{"formula": "pyrochlore Ti2Lu2O7", "xc": "DFT (PBEsol)", "remark": "doubtful: two programs disagree under PBEsol", "k at 193 nm": 1.157}